Simulation summary

Calculations on AgIrI4 (C2/m) with r2SCAN+rVV10 shifted to the HSE06 gap yield a refractive index at long wavelengths of 2.72, an electronic permittivity of 7.41, a refractive index at 589 nm of 3.37, a birefringence at long wavelengths of 0.078, a birefringence at 589 nm of 0.609 and an onset of direct absorption at 1 per μm of 1.93 eV.
With r2SCAN+U shifted to the HSE06 gap, we obtain for triclinic V4O3F9 (No. 1) a refractive index at long wavelengths of 1.93, an electronic permittivity of 3.73, a refractive index at 589 nm of 2.09, a birefringence at long wavelengths of 0.436, a birefringence at 589 nm of 0.632 and an onset of direct absorption at 1 per μm of 2.54 eV.
With r2SCAN+rVV10 shifted to the HSE06 gap, we obtain for cubic Li2Po (No. 225) a refractive index at long wavelengths of 2.35, an electronic permittivity of 5.54, a refractive index at 589 nm of 2.53, an onset of direct absorption at 1 per μm of 2.72 eV, a calculated onset above band gap of 0.03 eV and an onset of direct absorption at 10 per μm of 3.64 eV.
With r2SCAN shifted to the HSE06 gap, we obtain for orthorhombic SrYAgSe2S (No. 63) a refractive index at long wavelengths of 2.52, an electronic permittivity of 6.35, a refractive index at 589 nm of 2.70, a birefringence at long wavelengths of 0.043, a birefringence at 589 nm of 0.063 and an onset of direct absorption at 1 per μm of 2.74 eV.